Simulation summary

Sc12IrIn3 [P4/mmm, No. 123] | r²SCAN | mean Bader basin volume (Sc) 16.1 Å³ | mean Bader basin volume (Ir) 37.7 Å³ | mean Bader basin volume (In) 40.5 Å³
U2NpZrN4 [P2/m, No. 10] | r²SCAN | mean Bader basin volume (U) 17.6 Å³ | mean Bader basin volume (Np) 17.5 Å³ | mean Bader basin volume (Zr) 12.0 Å³ | mean Bader basin volume (N) 12.0 Å³
Sc2Rh5InSi2 [P4/mbm, No. 127] | r²SCAN | mean Bader basin volume (Sc) 10.6 Å³ | mean Bader basin volume (Rh) 19.5 Å³ | mean Bader basin volume (In) 16.5 Å³ | mean Bader basin volume (Si) 10.4 Å³
Ti3PO2 [P-3m1, No. 164] | r²SCAN | mean Bader basin volume (Ti) 9.4 Å³ | mean Bader basin volume (P) 19.6 Å³ | mean Bader basin volume (O) 11.1 Å³
SrYb4Si5O17 [P21/m, No. 11] | r²SCAN | mean Bader basin volume (Sr) 18.7 Å³ | mean Bader basin volume (Yb) 12.6 Å³ | mean Bader basin volume (Si) 2.8 Å³ | mean Bader basin volume (O) 15.6 Å³
K2Fe4Cm2O11 [Cmmm] | r2SCAN+U | mean Bader basin volume (K) 16.1 Å³ | mean Bader basin volume (Fe) 7.8 Å³ | mean Bader basin volume (Cm) 15.7 Å³ | mean Bader basin volume (O) 12.3 Å³
HfPt9Zn2 [P4/mmm, No. 123] | r²SCAN | mean Bader basin volume (Hf) 11.1 Å³ | mean Bader basin volume (Pt) 16.8 Å³ | mean Bader basin volume (Zn) 9.9 Å³
Ca2Rh4SbAs3 [P-4m2, No. 115] | r²SCAN | mean Bader basin volume (Ca) 13.6 Å³ | mean Bader basin volume (Rh) 20.1 Å³ | mean Bader basin volume (Sb) 20.7 Å³ | mean Bader basin volume (As) 19.4 Å³
In7Sn4Bi [C2/m, No. 12] | r²SCAN | mean Bader basin volume (In) 25.7 Å³ | mean Bader basin volume (Sn) 29.3 Å³ | mean Bader basin volume (Bi) 32.7 Å³
AuNb2S4 [P3m1, No. 156] | r2SCAN+rVV10 | mean Bader basin volume (Au) 21.1 Å³ | mean Bader basin volume (Nb) 12.9 Å³ | mean Bader basin volume (S) 21.0 Å³
Ba6Ni7F26 [Immm] | r2SCAN+U | mean Bader basin volume (Ba) 22.9 Å³ | mean Bader basin volume (Ni) 8.7 Å³ | mean Bader basin volume (F) 13.1 Å³
Ti3Ga2Al [C2/c] | r²SCAN | mean Bader basin volume (Ti) 12.3 Å³ | mean Bader basin volume (Ga) 20.1 Å³ | mean Bader basin volume (Al) 17.9 Å³